Sc3In3(NO3)2F16 [P-1]
functional: DFT-r2SCAN
atomic volume: 14.7 Å³/atom

Mg0.938Cr0.062O [Fm-3m], random alloy
functional: DFT-r2SCAN
density: 3.72 g/cm³

Ga0.938Mo0.062N [P63mc], randomly substituted solid solution
functional: DFT-r2SCAN
ΔH_mix: 50.9 meV atom⁻¹
regular solution parameter Ω: 1.737 eV per shared site
density: 6.16 g/cm³
relative excess volume V^E/V_Vegard: 0.9 %

Zr2ON2 [P1]
functional: DFT-r2SCAN
first-order pressure coefficient of the electronic gap: -3.6 meV/GPa
computed slope of Eg versus the natural logarithm of volume: 0.77 eV
computed derivative of the smallest direct gap with respect to ln V: 0.35 eV
incompressibility K: 212 GPa

KNdTe4 [P4/nbm], T = 300 K
functional: r2SCAN+rVV10
phonon thermal conductivity: 1.3 W/m·K
κ_lat without phonon-isotope scattering: 1.4 W/m·K
lattice thermal conductivity κL for 100 nm grains: 1.0 W/m·K
lattice contribution to the thermal diffusivity: 1.2 mm²/s
volumetric heat capacity at constant volume: 1.17 MJ/(m³ K)
heat-capacity-weighted anharmonic linewidth (% of frequency): 2.4

Mo2MnB2 [Immm]
functional: DFT-r2SCAN
unscreened intraband plasma energy: 4.69 eV
unscreened plasma energy (minimum over polarisation directions): 4.48 eV
solar-weighted absorptance of an optically thick sample: 41 %
daylight transmission at 10 nm thickness: 19 %
hyperbolic window width: 0.00 eV
average interband ε₂ between 800 and 2500 nm: 38

La3AlC3 [Pnma]
functional: DFT-r2SCAN
net magnetization: 0.00 μB/atom

Mg7Ag2In [P3m1]
functional: DFT-r2SCAN
hyperbolic window width: 0.00 eV
average interband ε₂ between 800 and 2500 nm: 31

Cr2NbO6 [Pbcn]
functional: r2SCAN+U
density: 5.30 g/cm³
decomposition energy (negative if stable): 16 meV atom⁻¹
N(EF): 0.26 per eV per atom

Sr2Y2Sn2S [I4/mmm]
functional: DFT-r2SCAN
average interband ε₂ between 800 and 2500 nm: 11

MgLiCuGeSTe3 [P1]
functional: GW (G0W0@r2SCAN)
computed Eg (direct): 1.497 eV
median photon energy of the optical transitions: 5.015 eV

Bi12SiO20 (bismuth silicon oxide) [I23]
functional: r2SCAN with spin–orbit coupling
spin-splitting energy ΔE (VB): 3 meV
energy separation of the spin-split conduction bands: 180 meV